Computed values

Formula  Space group  Case  Method  Remark  Result
W3Te4  P6_3/m  -  LDA  -  V/N 22.9 Å³/atom
Zr3Fe  C2/m  (20-1) surface, ending in Zr over ZrFe  r2SCAN  -  mean of the two principal surface stresses (tension positive) 1.3 N/m
Zr3Ti2Ir3  P63/mcm  -  r2SCAN  -  Vzz at the Zr nucleus 2.94 ×10²¹ V/m²; asymmetry parameter of the electric field gradient at Zr 0.64; unsigned quadrupole coupling constant (QCC) of Zr 12.5 MHz; position of the highest-frequency peak in the zirconium NQR spectrum 3.51 MHz; Vzz at the Ti nucleus 2.86 ×10²¹ V/m²; asymmetry parameter of the electric field gradient at Ti 0.00
Mn6O7F5  Cm  -  r²SCAN+U and HSE06  -  elastic modulus c11 170 GPa; elastic modulus c12 56.6 GPa; elastic modulus c13 103 GPa; elastic modulus c22 449 GPa; elastic modulus c23 74.6 GPa; elastic modulus c33 207 GPa
TaRh  Pnma  -  PET-MAD-S 1.6 (machine-learned potential)  -  relative total energy (Pmma phase taken as zero) 46.53 meV atom⁻¹
Pu3NpRb3S8  R-3m  -  r²SCAN+rVV10  -  mean atoms-in-molecules (AIM) basin volume for Rb 28.4 Å^3; mean atoms-in-molecules (AIM) basin volume for Np 19.3 Å^3; mean atoms-in-molecules (AIM) basin volume for Pu 20.8 Å^3; mean atoms-in-molecules (AIM) basin volume for S 33.1 Å^3
Sn2FeZnO6  P1  -  r²SCAN+U and HSE06  -  electronic dielectric constant 4.05; phonon contribution to the static permittivity 8.69; refractive index 2.01; birefringence δ 0.061; electronic zero-frequency reflectivity R(0) 0.113; electronic contribution to the polarizability 14.0 Å³ per formula unit
film of IrSi on Ge (001)  -  -  r2SCAN  -  interfacial energy 1.12 J/m^2
B-Nb2O5  -  In substitutional on Nb  HSE06  further charges may be stable  PL band width W(300 K) for electron capture by the -1 state 0.79 eV
InCa4Ge3  Pmm2  -  r2SCAN  -  Vzz at the In nucleus 4.51 ×10²¹ V/m²; asymmetry parameter of the electric field gradient at In 0.88; unsigned quadrupole coupling constant (QCC) of In 84.2 MHz; position of the highest-frequency peak in the indium NQR spectrum 13.1 MHz
ordered In0.875Al0.125As  F-43m  As-on-Al antisite defect  r²SCAN+rVV10 with HSE06 band edges  further charges may be stable  unpaired electron number in the q = +2 state 0.00; unpaired electron number in the q = +1 state 1; unpaired electron number in the q = 0 state 0.00
CoBaRbH6  F-43m  -  r2SCAN  -  Vzz at the Rb nucleus 0.00 ×10²¹ V/m²; Vzz at the Ba nucleus 0.00 ×10²¹ V/m²; Vzz at the Co nucleus 0.00 ×10²¹ V/m²; Vzz at the H nucleus 0.98 ×10²¹ V/m²; asymmetry parameter of the electric field gradient at H 0.08; unsigned quadrupole coupling constant (QCC) of H 0.068 MHz